Simulation summary

Formula  Symmetry  Theory  Density of states within about 0.2 eV of the Fermi energy [states/eV per atom]
monoclinic HfCrIr2  P2/m  DFT-r2SCAN  0.726